DFT results

Q: What does PBEsol+DMFT give for Pd$_2$Te$_3$ in R$\bar{3}$m?
A: The electronic specific heat coefficient is 6.440 mJ/(mol K²).

Q: What does r²SCAN give for Ta$_2$NbMo$_5$ in I4/mmm?
A: The convex hull distance ΔE$_{hull}$ is 16 meV per atom, the cohesive energy is 6.47 eV per atom, the DOS at the Fermi level is 0.50 per eV per atom, the Sommerfeld constant without mass enhancement is 9.52 mJ/(mol K²), the ρ is 11.84 g/cm^3 and the heat of formation with spin-orbit effects included is -0.158 eV per atom.

Task: estimate the r²SCAN result for Nb$_3$Mn$_3$N in I4$_1$md.
Answer: convex hull distance ΔE$_{hull}$ 0.0 meV per atom, cohesive energy 5.31 eV per atom, DOS at the Fermi level 0.44 per eV per atom, Sommerfeld constant without mass enhancement 7.35 mJ/(mol K²) and ρ 7.73 g/cm^3

Task: estimate the r²SCAN result for MnRhZnGa in F$\bar{4}$3m.
Answer: cohesive energy 3.68 eV per atom, DOS at the Fermi level 0.36 per eV per atom, Sommerfeld constant without mass enhancement 3.40 mJ/(mol K²) and ρ 8.86 g/cm^3

Q: What does r²SCAN give for Y$_2$Ru$_2$Si$_2$B in C2/m?
A: The convex hull distance ΔE$_{hull}$ is 0.0 meV per atom, the cohesive energy is 6.09 eV per atom, the DOS at the Fermi level is 0.35 per eV per atom, the Sommerfeld constant without mass enhancement is 5.81 mJ/(mol K²) and the ρ is 6.16 g/cm^3.

Q: What does PBEsol+DMFT give for C15 LaNi$_2$?
A: The electronic specific heat coefficient is 3.366 mJ/(mol K²).
Experiment gives LaNi2 (phase not stated) a Sommerfeld coefficient of 12.519 mJ/(mol K²) (low-temperature heat capacity).

Q: What does PBEsol+DMFT give for Ti$_2$W$_3$N$_5$ in P$\bar{6}$m2?
A: The electronic specific heat coefficient is 6.92 mJ/(mol K²).

Q: What does r²SCAN give for TiPt$_2$Cu in Pmmn?
A: The convex hull distance ΔE$_{hull}$ is 17 meV per atom, the cohesive energy is 5.79 eV per atom, the DOS at the Fermi level is 0.42 per eV per atom, the Sommerfeld constant without mass enhancement is 3.92 mJ/(mol K²), the ρ is 14.59 g/cm^3 and the heat of formation with spin-orbit effects included is -0.787 eV per atom.

Q: What does r²SCAN give for LuSF in R$\bar{3}$m?
A: The C$_v$(50 K) is 17.1 J/(mol K), the C$_v$(100 K) is 38.4 J/(mol K), the C$_v$(200 K) is 59.4 J/(mol K), the C$_v$(298 K) is 66.9 J/(mol K), the C$_v$(600 K) is 72.6 J/(mol K) and the C$_v$(1000 K) is 74.1 J/(mol K).

Task: estimate the r²SCAN result for hexagonal Laves phase VBe$_2$.
Answer: convex hull distance ΔE$_{hull}$ 0.0 meV per atom, cohesive energy 4.34 eV per atom, DOS at the Fermi level 0.53 per eV per atom, Sommerfeld constant without mass enhancement 3.75 mJ/(mol K²) and ρ 3.94 g/cm^3
Experiment gives VBe2 (P63/mmc) a density of 3.8 g/cm³.

Q: What does r2SCAN+rVV10 give for K$_4$Np$_3$VS$_8$ in R$\bar{3}$m?
A: The convex hull distance ΔE$_{hull}$ is 20 meV per atom, the cohesive energy is 4.78 eV per atom, the DOS at the Fermi level is 0.20 per eV per atom, the Sommerfeld constant without mass enhancement is 7.7 mJ/(mol K²), the ρ is 4.83 g/cm^3 and the heat of formation with spin-orbit effects included is -1.758 eV per atom.

Q: What does PBEsol+DMFT give for YCo2Ge2 in Fmmm?
A: The electronic specific heat coefficient is 9.740 mJ/(mol K²).